Computed values

Crystal, Space group, Functional, Result
Pb₂Sn₃HgTe₆, "Cm, #8", DFT-r2SCAN, unit cell volume 779.2 Å³; number of formula units Z 2
cubic Rb₂SnI₆, -, r2SCAN+rVV10, unit cell volume (Z = 4) 1523 Å³
Zr₃Pd₄Cu₂, "C2/m, #12", DFT-r2SCAN, unit cell volume (Z = 2) 298.4 Å³
Bi13As2, C2/m, r2SCAN+rVV10, unit cell volume (30 atoms) 991.8 Å³
Li2GeF6, P-31m, optB88-vdW, unit cell volume (Z = 1) 89.89 Å³
NaLaTe2, R-3m, TM, unit cell volume (hexagonal axes) 401.0 Å³; number of formula units Z 3
PtNiGeSi, "Pm, #6", optB88-vdW, unit cell volume 118.4 Å³; number of atoms in the cell 8
LaCr2As3, P63/mmc, r2SCAN+rVV10, unit cell volume (Z = 2) 241.7 Å³; volume per atom 20.14 Å³
Au4PbGeP4, Amm2, PET-OMat-S (machine-learned potential), unit cell volume 419.0 Å³; number of atoms in the cell 20
α-V₂O₅, -, r2SCAN0, unit cell volume (14 atoms) 177.4 Å³; volume per atom 12.67 Å³
Li₃Rh₆Si₂Ge, "Immm, #71", DFT-PBEsol, unit cell volume (Z = 2) 287.0 Å³; volume per atom 11.96 Å³
Zr₃Ta₃In₂, "I4mm, #107", SOGGA, unit cell volume (16 atoms) 317.9 Å³; volume per atom 19.87 Å³
ε-Au₃In, -, DFT-PBEsol, unit cell volume (Z = 2) 143.1 Å³
ZrWO₅, "Cc, #9", CHGNet 0.3.0+D3(BJ) (machine-learned potential), unit cell volume 355.7 Å³; number of atoms in the cell 28
Fe₂Ni₃, "C2/m, #12", MEAM (force field), unit cell volume (Z = 2) 114.2 Å³; volume per atom 11.42 Å³
Rb3Cu2PdCl9, P-3m1, r2SCAN+U, unit cell volume 351.9 Å³; number of atoms in the cell 15